Nb2SnC MAX phase (space group P63/mmc)
functional: r2SCAN
highest phonon frequency: 622 cm-1
mean phonon frequency: 264 cm-1
Debye temperature of the mean phonon frequency: 506 K
widest phonon gap: 263 cm-1
zero point energy: 49.0 meV/atom
isochoric specific heat at 298 K: 0.267 J/(g K)
observed: Debye temperature = 324 K (211 MAX phase, calorimetric)

Ti2YBa3O9 (space group P-3m1)
functional: r2SCAN
volume: 14 Å³ per atom

PdHgTl2F6 (space group Fm-3m)
functional: r2SCAN
mean electron effective mass: 0.68 electron masses

Zn8Ti3Zr (space group P3m1), V_Ti (q = 0) center (next to 3 Ti, 12 Zn and 1 Zr), 36-atom cell, chemical potentials of the pure elements
functional: PBEsol
formation energy: 2.3 eV

Sn4Zr5 (space group P6_3/mcm)
functional: r2SCAN
shear modulus: 68.3 GPa
Young's modulus: 170 GPa
Poisson ratio: 0.24
density: 7.69 g/cm³
hydrostatic bulk modulus: 111 GPa
universal anisotropy index: 0.03

FeZr6Si2 (space group P-62m)
functional: r2SCAN
field gradient Vzz (Fe): 2.81 ×10²¹ V/m²
field gradient's asymmetry (Fe): 0.00
field gradient Vzz (Si): 1.82 ×10²¹ V/m²
field gradient's asymmetry (Si): 0.00

In2PSb (space group Pm), Pb substituting for In (site 4 of 6), 1 in 12
functional: r2SCAN
substitution energy: 1.2 eV

Mg2BaS3 (space group Immm)
functional: HSE06
calculated band gap: 2.9 eV

Ba3In2P4O16 (space group P2_1/c), T/K = 300
functional: r2SCAN
median free path (heat carriers): 22 nm
median speed (heat carriers): 2.4 km/s
median lifetime (heat carriers): 8.2 ps

In2CuCa (space group Cmcm)
functional: r2SCAN
interband ε2 (3 eV): 15
interband ε2 (5 eV): 4.7

BaYCuTe3 (space group Cmcm)
functional: r²SCAN+rVV10 shifted to the HSE06 gap
refractive index at 589 nm (along a): 3.26
refractive index at 589 nm (along b): 3.18
refractive index at 589 nm (along c): 3.28

Ba2LaAg5S6 (space group C2/m)
functional: r²SCAN shifted to the HSE06 gap
refractive index at 589 nm (along b): 2.66
refractive index at 589 nm (at 36° from a): 2.68
refractive index at 589 nm (at 41° from c): 2.73

CoFe3Y2 (space group R-3m), double counting: fixed, bands: r2scan, kelvin: 600, wavelength: 5000
functional: r²SCAN+DMFT at 600 K with a fixed double counting, paramagnetic, from the conductivity under 0.5 eV
plasma energy of the conductivity under 0.5 eV by DMFT: 4.22 eV

ScY7O12 (space group C2/c)
functional: r²SCAN, of the electrons alone, at long wavelengths
birefringence: 0.004
refractive index: 1.953

zincblende gallium arsenide (space group F-43m), Pb_Ga center, at the allowed chemical potentials that minimize its formation energy
functional: r²SCAN with HSE06 band edges
formation energy with Fermi level at valence band top (charge +1): 0.29 eV
formation energy with Fermi level at valence band top (charge 0): 1.48 eV
formation energy with Fermi level at valence band top (charge -1): 2.96 eV

cesium hexachlorotantalate (CsTaCl6) (space group C2/c)
functional: r²SCAN+rVV10
energy above hull: 0.0 meV/atom
cohesive energy: 4.05 eV/atom
density: 3.88 g/cm³
formation energy with spin-orbit coupling: -1.923 eV/atom
observed: CsTaCl6 (phase not stated): formation enthalpy = -1410 kJ/mol (single crystal, 298 K)

CdCaK2Sb2 (space group P-4m2), -1.2% [100] uniaxial strain
functional: r2SCAN
lowest optical phonon at the zone centre (negative if imaginary): 71.73 cm⁻¹

(001) Al2Ti3Si4 surface (space group Amm2), slab: large
functional: RPBE
adsorption energy of H by RPBE: -0.14 eV

Ga6Co6Ca (space group Immm)
functional: r2SCAN
mean Bader charge (Ca): 1.33 e
mean Bader charge (Co): -0.19 e
mean Bader charge (Ga): -0.03 e

Mg2PdPt (space group Cmmm)
functional: r2SCAN
bulk modulus: 122 GPa

CaPb3/Si(001) Schottky contact
functional: r²SCAN with HSE06 band edges
remark: this method failed its lab check
electron barrier: 0.22 eV
hole barrier: 0.90 eV

iridium triarsenide (IrAs3) (space group Im-3), (310) surface, top layer half a plane of Ir, then As
functional: r2SCAN
tensile surface stress averaged over directions: -0.1 N/m

La2GeS5 (space group Pbam), V_Ge (q = 0) center, simulation box of 32 atoms
functional: r2SCAN
mean outward shift of the defect site's first shell of neighbours: -0.188 Å
largest shift of a host atom: 0.535 Å

Bi(0001) deposited on wolframite-structured InTaO4(010)
functional: r²SCAN+rVV10
remark: this method failed a lab check: a work of adhesion's change between two substrates
work of separation: 0.52 J/m²
work of adhesion (at most twice the metal's surface energy): 0.52 J/m²

Fe5CuO8 (space group F-43m), T/K = 300
functional: r²SCAN+U
frequency below which heat is carried (50%): 55 cm-1
frequency below which heat is carried (90%): 191 cm-1

Sr2CeZrO6 (space group P21/c)
functional: r2SCAN
electrons per atom (filled shells, O 2p): 5.0
band centre from the valence band top (filled shells, O 2p): -1.33 eV

film of AlF3(01-12) [R-3c] on TiC(100) [Fm-3m]
functional: r²SCAN+rVV10
remark: an idealized interface; this method failed its lab check
inverse interface capacitance with relaxed ions: 3.2 m²/F
added equivalent oxide thickness with relaxed ions: 1.1 Å

pyrite-type MgTe2 (space group Pa-3), (110) surface, ending in Te over Mg2Te2, from the bulk band edges
functional: r²SCAN+rVV10
surface ionization energy: 5.3 eV

Pd3AgHg2 (space group Cmmm)
functional: r2SCAN
absorption of a small sphere in water (400 to 700 nm): 23 μm²/μm³
absorption of a small sphere in water (700 to 1350 nm): 5.8 μm²/μm³

germanium disulfide (GeS2) (space group Ibam)
functional: r2SCAN
hole mass (harmonic mean over directions): 2.018 m_e

costibite cobalt antimony sulfide, p-type carriers
functional: r²SCAN + SOC
remark: The undoped crystal's own electrons and holes change the coefficient by 10 μV/K or more up to 10²⁰ per cm³ at 300 K, up to 10²⁰ at 600 K and up to 10²⁰ at 900 K, and the second set's often at heavier doping and lower temperature too. Those values, of which some even have their sign reversed, hang on the overlap, and on giving electrons and holes the same relaxation time. r2SCAN can close a real gap. HSE06 gives these bands a gap of 0.58 eV
Seebeck coefficient at 600 K (doping 1e+18 per cm³): 9 μV/K
Seebeck coefficient at 600 K (doping 1e+19 per cm³): 15 μV/K
Seebeck coefficient at 600 K (doping 1e+20 per cm³): 64 μV/K
Seebeck coefficient at 600 K (doping 1e+21 per cm³): 56 μV/K

α-calcium borohydride (space group Fddd), p-type carriers
functional: HSE06 + SOC
Seebeck coefficient at 300 K (doping 1e+18 per cm³): 598 μV/K
Seebeck coefficient at 300 K (doping 1e+19 per cm³): 402 μV/K
Seebeck coefficient at 300 K (doping 1e+20 per cm³): 226 μV/K
Seebeck coefficient at 300 K (doping 1e+21 per cm³): 90 μV/K